DFT results

Compound	Space group	Case	expt.	Functional	Remark	Result
SrMg2As2	P-3m1, No. 164	(10-12) surface plane, As termination above Mg, from the bulk band edges	-	HSE06 hybrid DFT	-	surface ionization potential 4.73 eV
Hf3AsN	Cmcm	-	-	r2SCAN meta-GGA	-	CIE L* 77; a* value 0.00; color parameter b* 4; C* value in CIELAB color space 4
Rh(001) on C(001) (diamond structure)	-	-	-	r²SCAN+rVV10 with HSE06 band edges	-	ΦBn 4.37 eV
TiNbMoAl	F-43m	-	-	r2SCAN meta-GGA	-	average Bader volume per Ti atom 10.9 Å³; average Bader volume per Nb atom 17.6 Å³; average Bader volume per Mo atom 21.5 Å³; average Bader volume per Al atom 15.5 Å³
ilmenite-type manganese metagermanate	R-3, No. 148	-	-	r²SCAN+rVV10	-	shear modulus G 67 GPa; elastic modulus 179 GPa
La2Pd3CuSb4	P-4m2, No. 115	-	-	r2SCAN meta-GGA	-	electric field gradient (EFG) Vzz at lanthanum nuclei 2.66 ×10²¹ V/m²; La quadrupolar asymmetry parameter ηQ 0.63; magnitude of CQ(La) 13.2 MHz; highest-frequency La NQR line 2.72 MHz; electric field gradient (EFG) Vzz at copper nuclei -0.83 ×10²¹ V/m²; Cu quadrupolar asymmetry parameter ηQ 0.00
Ir2InB2	I4/mmm, No. 139	-	-	r2SCAN meta-GGA	-	average interband ε₂ between 800 and 2500 nm 18
Ti2WAl9	Fmmm, No. 69	-	-	EAM (force field)	doubtful: it relaxed to a cell whose proportions differ from the given one's by over 8%	wavenumber of the lowest-lying optical phonon at the Brillouin zone centre (negative if imaginary) 46.45 cm-1
NbWO5	C2/c, No. 15	-	-	r²SCAN+U shifted to the HSE06 gap	-	refractive index nc at 589 nm 2.54; n (E ∥ b, λ = 589 nm) 2.71; index of refraction for 589 nm light polarized perpendicular to the bc-plane 3.15
IrAsTe	Pmn21	-	IrAsTe (pyrite-type derivative): density 11.19 g/cm³ (298 K, X-ray density)	r2SCAN meta-GGA	-	lattice parameter a 3.941 Å; b 5.066 Å; c lattice constant 6.211 Å; volumetric mass density 10.57 g/cm3; average nearest-neighbor distance 2.532 Å
La2Am	R-3m, No. 166	-	-	r2SCAN meta-GGA	-	average interband ε₂ between 800 and 2500 nm 44
Ca2ZnZrS5	Cmc21, No. 36	-	-	r2SCAN meta-GGA	without LO-TO splitting	top zone-centre optical mode 361 cm-1
MgCoAlO4	P4122, No. 91	temperature: 300	-	Boltzmann equation in PET-MAD, on a structure that the potential relaxed and DFT didn't	-	mean lattice thermal conductivity κL at 300 K (BTE, machine learning potential) 40.28 W/m-K; phonon thermal conductivity in the direction of highest conductivity at 300 K from Boltzmann transport calculations with an ML potential 44.53 W/m-K; lattice contribution to the thermal conductivity at 300 K, minimized over direction (Boltzmann equation, ML interatomic potential) 38.15 W/m-K; ratio of κL along the most conductive direction to that along the least conductive at 300 K (Boltzmann transport, ML interatomic potential) 1.17; direction-averaged LTC in the isotopically pure limit at 300 K (MLP-based phonon BTE) 40.63 W/m-K; MLIP-predicted mean relative line width of the phonon modes at 300 K from the Peierls-Boltzmann equation 0.51 %
Fm-3m Co(111) on Fddd TiSi2(010)	-	-	-	r²SCAN+rVV10	-	work per unit area to separate the interface into two free surfaces 3.69 J/m2; shortest interfacial contact distance 2.22 Å; CPD 0.709 eV
MgZr5In6	C2/m, No. 12	-	-	r2SCAN meta-GGA	-	elastic constant C11 184 GPa; elastic constant C12 56.7 GPa; elastic constant C13 39.8 GPa; elastic constant C22 158 GPa; elastic constant C23 62.1 GPa; elastic constant C33 175 GPa
CeAg2Si2	I4/mmm, No. 139	-	-	r2SCAN meta-GGA	-	resistivity–mean free path product along the worst axis 24.7 ×10⁻¹⁶ Ω m²
D019 Co3Pt	-	-	-	r2SCAN meta-GGA	-	Drude plasma frequency 5.69 eV; RMS Fermi velocity 5.59 ×10⁵ m/s; bulk resistivity × electron mean free path 11.4 ×10⁻¹⁶ Ω m²; minimum unscreened plasma frequency 5.38 eV; maximum plasma frequency 6.27 eV; ρλ along the most favorable axis 9.07 ×10⁻¹⁶ Ω m²
Gd2GaSbO7	Imma	compare: mixture	-	RPBE against the same mixture relaxed again	-	energy above the competing-phase mixture (RPBE) 9 meV atom⁻¹
ZnIn2Se2S2	C2, No. 5	calculated at 300 K	-	r²SCAN+rVV10	-	κL along a 6.3 W/m-K; κL along b 6.1 W/m-K; phonon thermal conductivity parallel to c 5.8 W/m-K
F-43m InAs(100) on Fm-3m MgSe(100)	-	-	-	r²SCAN+rVV10 with HSE06 band edges	-	VBM of InAs relative to MgSe 1.28 eV; CBM of InAs relative to MgSe -0.97 eV
Y4IrSe2	Cmcm, No. 63	-	-	r²SCAN+rVV10	-	saturation magnetization 0.020 T; Fermi-level spin polarization 19 %
strontium metaborate (SrB2O4)	Pbcn, No. 60	-	-	r2SCAN meta-GGA	-	energy above the hull (EAH) 7 meV atom⁻¹; cohesive energy 6.56 eV per atom; volumetric mass density 3.34 g/cm3
Hf2SnS6	P-3m1, No. 164	external pressure of 1.5 GPa	-	optB88-vdW	-	wavenumber of the lowest-lying optical phonon at the Brillouin zone centre (negative if imaginary) 14.77 cm-1
CsAg2AlF6	R-3, No. 148	-	-	r2SCAN meta-GGA	-	electric field gradient (EFG) Vzz at aluminum nuclei -0.02 ×10²¹ V/m²; Al quadrupolar asymmetry parameter ηQ 0.00; magnitude of CQ(Al) 0.072 MHz; highest-frequency Al NQR line 0.022 MHz; electric field gradient (EFG) Vzz at fluorine nuclei 7.24 ×10²¹ V/m²; F quadrupolar asymmetry parameter ηQ 0.30